crystal, symmetry, method, result
Tl₂PtBr₅Cl, "I4mm, #107", DFT (PBEsol), volume 28.4 Å³ per atom
BaMg₂Ge₂, "I4/mmm, #139", DFT (r2SCAN), plasma frequency 1.95 eV; rms Fermi velocity 4.64 ×10⁵ m/s; resistivity times mean free path 63.3 ×10⁻¹⁶ Ω m²; lowest plasma frequency 1.93 eV; highest plasma frequency 1.98 eV; resistivity times mean free path along best axis 59.9 ×10⁻¹⁶ Ω m²